At the r2SCAN+rVV10 level, a (001)-oriented surface of K2Cu3Se3 (space group P4/nmm) shows a work function Φ of 1.7 eV.
At the DFT (r2SCAN) level, PtAuF6 (space group P-1) shows an electron effective mass me* at 12° to [111] of 8.6 m₀, a conduction-band effective mass 17° off the ac-plane normal of 13 m₀ and an electron effective mass me* at 11° to [11−1] of 32 m₀.
According to TASK, ZrCuSiAs-type LaZnAsO (space group P4/nmm) has a median energy of optical transitions of 5.206 eV.
At the DFT (r2SCAN) level, BaY(BO3)2 (space group R-3) shows a magnetization of 0.081 T and a Fermi-level spin polarization of -100 %.
According to DFT (r2SCAN), SrAg2S2 (space group I41/amd) has a V/N of 24 Å3/atom.
At the DFT (r2SCAN) level, Bi2ScO4Cl (space group P4/mmm) shows a 6s orbital population per Bi atom (occupied states) of 1.7, a VBM-referenced center of mass of the occupied Bi 6s partial DOS of -8.24 eV, a 6p orbital population per Bi atom (occupied states) of 1.4, a VBM-referenced center of mass of the occupied Bi 6p partial DOS of -3.60 eV, a 3d orbital population per Sc atom (occupied states) of 1.1 and a VBM-referenced center of mass of the occupied Sc 3d partial DOS of -2.92 eV.
At the DFT (r2SCAN) level, Hf3Zr3MnSb2 (space group P-62m) shows an abs(CQ) for Zr of 28.2 MHz, a max. NQR freq. (Zr) of 7.94 MHz, a Vzz at the Mn nucleus of 3.09 ×10²¹ V/m², an asymmetry parameter of the electric field gradient at Mn of 0.09, an abs(CQ) for Mn of 24.7 MHz and a max. NQR freq. (Mn) of 7.38 MHz.
At the DFT (r2SCAN) level, BeZnGe2P2As2 (space group P1) shows a harmonic average of the effective mass of holes over crystal directions of 0.208 m₀, a highest zone-center phonon frequency of the computed cell of 553.3 cm^-1 and an energy of mixing ΔE_mix (reference states: BeGePAs and ZnGePAs, both in space group Cc) of 9.319 meV atom⁻¹.
According to r2SCAN+rVV10, CsK2InCl4 (space group P2/m) has a DOS effective mass md* of the conduction band of 0.76 m₀, a CB effective density of states at 300 K of 1.7e+19 per cm³, a splitting between the lowest and second-lowest conduction bands of 0.85 eV, a hole mass of 5.2 m₀, a density of states effective mass of holes of 7.9 m₀ and an effective density of states in the valence band at 300 K of 5.5e+20 per cm³.
According to DFT (r2SCAN), TaMnSi (space group P-62m) has a total magnetic moment per atom of 0.0 Bohr magnetons per atom.
According to r2SCAN with HSE06 band edges, F on O's site in Sn3O4 (space group P42/mbc) (site 8g at 0.33 0.83 0.25) has an ε(+/-) − Ev of 1.67 eV and an Ec − ε(+/-) of 0.68 eV.
According to GW (G0W0 from r2SCAN), CaCo2O4 (space group Pnma) has a quasiparticle renormalization factor Z at the VBM of 0.66 and a QP weight at the CBM of 0.67.